Calculated properties

Q: What does phonons alone in r2SCAN, at 300 K give for In4 Rb1 [I4/mmm, no. 139]?
A: The mean free path of electrons at 300 K in r2SCAN is 9.9 nm.